Computed values

At the r²SCAN+D3(BJ) level, monoclinic AsSBr [P2_1/m] shows a highest Γ-point phonon frequency of the simulation cell of 352.5 cm-1.
At the r²SCAN with HSE06 band edges level, interstitial N (N_i) in orthorhombic Zr3O3N2 [Cmcm] (in the growth that favours it most) (remark: further charges may be stable) shows a defect formation energy E^f for a mid-gap Fermi level of 3.29 eV.
At the DD-RSH-CAM level, Se on Bi's site in orthorhombic Bi2Se3 [Pnma] (site 4c at 0.01 0.25 0.17) shows a (-/+) transition level above the valence band of 0.72 eV and a (-/+) transition level below the conduction band of 0.75 eV.
At the r²SCAN+U level, SrCoNbO5 [C2/c] (remark: has imaginary modes; without LO-TO splitting) shows a top zone-centre optical mode of 871 cm-1.
At the r²SCAN+rVV10 level, orthorhombic Cs2ZnBr4 [Pnma] shows an elastic stiffness C11 of 27.1 GPa, an elastic stiffness C12 of 9.7 GPa, an elastic stiffness C13 of 9.1 GPa, an elastic stiffness C22 of 27.5 GPa, an elastic stiffness C23 of 7.7 GPa and an elastic stiffness C33 of 24.0 GPa.
According to r²SCAN+rVV10, triclinic C15H13BrN2 [P-1] has an incompressibility of 11 GPa.
According to DFT (r2SCAN), rhombohedral NaScS2 [R-3m] (at 600 K) has a 50% quantile of the κL-weighted phonon frequency distribution for a 100 nm grain size of 116 cm-1 and a 90% quantile of the κL-weighted phonon frequency distribution for a 100 nm grain size of 272 cm-1.
According to DFT (r2SCAN), LaPt3Cu2 [P6/mmm] has a ρλ product along the least favorable axis of 17.4 ×10⁻¹⁶ Ω m².